Calculated properties

Q: What does r²SCAN+rVV10 give for In₄As₃S (I4̄2m, no. 121)?
A: The lightness in the CIE L*a*b* color space is 60, the CIELAB a* is -4, the color parameter b* is -10 and the CIELAB chroma is 11.

Q: What does HSE06 with r²SCAN's spin-orbit shift give for GeS/ZrS₃ bilayer?
A: The theoretical bandgap of ZrS₃ is 2.01 eV and the theoretical bandgap of GeS is 2.38 eV.

Task: estimate the r2SCAN meta-GGA result for CaRh6Ge3Si (P-6m2).
Answer: imaginary dielectric function ε2 (interband only) at 3 eV 14 and imaginary dielectric function ε2 (interband only) at 5 eV 8.2

Q: What does r²SCAN+rVV10 give for RhMgSrBa (R3m, no. 160)?
A: The incompressibility is 20 GPa.

Task: estimate the r²SCAN with HSE06 band edges result for a vanadium substitutional on titanium in brookite TiO₂.
Answer: E_ZPL (hole capture, initial charge 0) 2.41 eV, Franck–Condon relaxation energy on hole trapping by the 0 charge state 0.73 eV, average vibrational quantum for hole capture by a center of charge 0 79 meV, lower bound to the Huang-Rhys S factor for hole capture at a centre in charge state 0 9.2 and emission peak energy for radiative hole capture in charge state 0 1.68 eV

Q: What does r2SCAN meta-GGA give for Bi₂Ni (P6₃/mmc, no. 194)?
A: The mean atomic volume is 25.0 Å3/atom.

Q: What does optPBE-vdW give for Cu₃Ba₂O₅ (Cmmm, no. 65)?
A: The mean atomic volume is 15.4 Å3/atom.

Q: What does r²SCAN+rVV10 give for CaCs₂Cl₄ (I4/mmm, no. 139)?
A: The formation energy from the elements is -2.58 eV atom⁻¹.

Q: What does r2SCAN meta-GGA give for inverse trirutile WCr₂O₆ (P4₂/mnm, no. 136)?
A: The maximum local magnetic moment is 2.36 μB, the magnetisation μ0M is 0.00 T and the FM stabilisation energy against the most favourable competing order is -23 meV per magnetic atom.
In experiments on it, the ordered moment is 2.1 μB (tetragonal, for Cr, neutron diffraction).

Task: estimate the N12 result for V₂U (Fd3̄m, no. 227) (+4.5% [001] uniaxial strain).
Answer: mean atomic volume 16.1 Å3/atom

Q: What does r2SCAN meta-GGA give for Nb₆Si (C2/m, no. 12)?
A: The total magnetic moment per atom is 0.00 Bohr magnetons per atom.

Q: What does r2SCAN meta-GGA give for In₄Au₅Pd₂ (P2/m, no. 10)?
A: The electric field gradient (EFG) Vzz at palladium nuclei is 2.38 ×10²¹ V/m², the EFG asymmetry parameter η at the Pd site is 0.49, the Pd NQCC (absolute value) is 38.0 MHz and the highest Pd NQR frequency is 10.9 MHz.

Task: estimate the DFT (PBEsol) result for BaMgPH (P63mc).
Answer: incompressibility 46 GPa

Q: What does r²SCAN+SOC give for holes in MgInGaF6 (P312)?
A: The Seebeck coefficient (1e+18 cm⁻³ doping, 300 K) is 616 μV K⁻¹, the Seebeck coefficient (1e+19 cm⁻³ doping, 300 K) is 418 μV K⁻¹, the Seebeck coefficient (1e+20 cm⁻³ doping, 300 K) is 228 μV K⁻¹ and the Seebeck coefficient (1e+21 cm⁻³ doping, 300 K) is 84 μV K⁻¹.

Task: estimate the r²SCAN+rVV10 result for Cu₂SiS₃(010) with a TbHg(110) overlayer.
Answer: minimum atom–atom distance between film and substrate 2.74 angstrom and interface dipole -1.12 eV

Q: What does DFT-LDA give for BaIn2Te4 (I422)?
A: The theoretical band-gap energy is 0.60 eV.

Task: estimate the r²SCAN with HSE06 band edges result for Hᵢ in orthorhombic ZnSiN₂ (at the allowed chemical potentials that minimize its formation energy).
Answer: charge-state +1 formation energy (EF at the VB maximum) -0.58 eV and charge-state -1 formation energy (EF at the VB maximum) 6.41 eV

Q: What does r²SCAN+rVV10 give for BiBa₃N (P6₃/mmc, no. 194)?
A: The DOS effective mass md* of the conduction band is 0.82 mₑ, the Nc at 300 K is 1.9e+19 per cm³, the energy difference between the first and second conduction bands is 0.00 eV, the effective mass of a hole (m*h) is 0.31 mₑ, the DOS effective mass m*_DOS (holes) is 0.31 mₑ and the effective valence band density of states (300 K) is 4.3e+18 per cm³.

Q: What does r2SCAN meta-GGA give for Ga₂AuPdLa (P4/nmm, no. 129)?
A: The rigidity modulus is 25.2 GPa, the E is 69.9 GPa, the Poisson's coefficient ν is 0.39, the theoretical density is 9.55 g/cm^3, the inverse volume compressibility is 104 GPa and the A^U is 1.4.

Task: estimate the r²SCAN+SOC result for holes in NaAuTe (P63/mmc) (remark: The undoped crystal's own electrons and holes change the coefficient by 10 μV/K or more up to 10²⁰ per cm³ at 300 K, up to 10²⁰ at 600 K and up to 10²⁰ at 900 K, and the second set's often at heavier doping and lower temperature too. Those values, of which some even have their sign reversed, hang on the overlap, and on giving electrons and holes the same relaxation time. r2SCAN can close a real gap).
Answer: peak thermoelectric power factor per relaxation time at 300 K 6.3 ×10¹⁰ W/(m K² s), peak thermoelectric power factor per relaxation time at 600 K 20 ×10¹⁰ W/(m K² s) and peak thermoelectric power factor per relaxation time at 900 K 38 ×10¹⁰ W/(m K² s)

Q: What does r2SCAN meta-GGA give for AgCr2Te4 (Fd-3m)?
A: The total magnetic moment per atom is 0.80 Bohr magnetons per atom.

Task: estimate the RPA+ on r²SCAN's orbitals result for beryllium hopping between interstitial positions in polar orthorhombic HfO₂ (q=+2) (remark: this method missed its lab check).
Answer: E_mig for diffusion along [0 0 1] 0.87 eV

Q: What does r2SCAN meta-GGA give for BaY2CuO5 (Pnma)?
A: The single-crystal elastic constant C44 is 59.4 GPa, the single-crystal elastic constant C55 is 90.5 GPa and the single-crystal elastic constant C66 is 54.4 GPa.

Task: estimate the r2SCAN meta-GGA result for PdNi₂Sc₄ (R3̄m, no. 166).
Answer: mean atomic volume 18.1 Å3/atom